First-principles data

AuMg₄Ba (Pmma, #51) by r²SCAN → calculated band gap including spin-orbit coupling 0.00 eV
La4CoPdI2 (P2/m) by r2SCAN+rVV10 → calculated band gap including spin-orbit coupling 0.00 eV
Sn₁₃Mg₃Ca₁₆ (Amm2, #38) by r²SCAN → calculated band gap including spin-orbit coupling 0.00 eV
PtPdRb₄As₂ (C2/m, #12) by r2SCAN+rVV10 → calculated band gap including spin-orbit coupling 0.00 eV
PtSr₃ (P6₃22, #182) by r²SCAN → calculated band gap including spin-orbit coupling 0.00 eV
AuBa₄I₂Cl (P2/m, #10) by r2SCAN+rVV10 → calculated band gap including spin-orbit coupling 0.00 eV
LiThBr4 (P2/m) by r2SCAN+rVV10 → calculated band gap including spin-orbit coupling 0.00 eV
Mg0.378Zn0.622Se (F-43m), random alloy by HSE → calculated band gap including spin-orbit coupling 2.73 eV, calculated bowing constant of the band gap 0.35 eV
SnSr₂BaO (P4/mmm, #123) by HSE → calculated band gap including spin-orbit coupling 0.00 eV
Sc2HfGe2 (P4/mbm) by r²SCAN → calculated band gap including spin-orbit coupling 0.00 eV
YbRu (Pm-3m) by r²SCAN → calculated band gap including spin-orbit coupling 0.00 eV
Ba₀.₄₈₆Ca₀.₅₁₄F₂ (Fm3̄m, #225), randomly mixed alloy by HSE → calculated band gap including spin-orbit coupling 8.59 eV
CaNiAuSi2 (I-4m2) by r²SCAN → calculated band gap including spin-orbit coupling 0.00 eV
AuFe₄Zr₅ (P4/mmm, #123) by r²SCAN → calculated band gap including spin-orbit coupling 0.00 eV
ZnNb₄C₂Sb (P6̄m2, #187) by r²SCAN → calculated band gap including spin-orbit coupling 0.00 eV
Au₅Ag₆Sb (Immm, #71) by r²SCAN → calculated band gap including spin-orbit coupling 0.00 eV
Co₅Y₁₂Sb (Immm, #71) by r²SCAN → calculated band gap including spin-orbit coupling 0.00 eV
AgGa₀.₇₃₃Rh₀.₂₆₇O₂ (R3̄m, #166), randomly mixed alloy by HSE → calculated band gap including spin-orbit coupling 1.99 eV, calculated bowing constant of the band gap 1.59 eV
Y6BiP4 (Cmcm) by r2SCAN+rVV10 → calculated band gap including spin-orbit coupling 0.00 eV
PdCoSb₄ (P2/m, #10) by r²SCAN → calculated band gap including spin-orbit coupling 0.00 eV
Al₂PdIr₂MnTi₂ (P4̄m2, #115) by r²SCAN → calculated band gap including spin-orbit coupling 0.00 eV
Sn4TeSe2S (P2/m) by HSE → calculated band gap including spin-orbit coupling 0.00 eV
SrCa₁₁O₁₂F₁₂ (P1, #1) by HSE → calculated band gap including spin-orbit coupling 5.74 eV
Ir₃Zr₂Mg (P4/mmm, #123) by r²SCAN → calculated band gap including spin-orbit coupling 0.00 eV
AmMnOTe₂ (C2/m, #12) by r²SCAN → calculated band gap including spin-orbit coupling 0.00 eV
NiSbAs (P2/m, #10) by HSE → calculated band gap including spin-orbit coupling 0.00 eV
Ga₁₇PtCr₄ (F4̄3m, #216) by r²SCAN → calculated band gap including spin-orbit coupling 0.00 eV
CoNi2Ir8 (C2/m) by r²SCAN → calculated band gap including spin-orbit coupling 0.00 eV
Zn₄Au₃Ag₂ (C2/m, #12) by r²SCAN → calculated band gap including spin-orbit coupling 0.00 eV